First-principles data

Formula, Symmetry, Theory, Result
Ga4SSe3, #156, DFT (LDA), volume of the unit cell 181.4 Å³; number of formula units Z 1
CaGaRuSr, #6, DFT-PBEsol, volume of the unit cell (8 atoms) 241.0 Å³
Zr3NiAl3Ge2, P-62m, DFT-r2SCAN, volume of the unit cell (9 atoms) 151.8 Å³
Se5SnZn3, #160, r2SCAN+rVV10, "volume of the unit cell (hexagonal axes, Z = 12) 2600 Å³"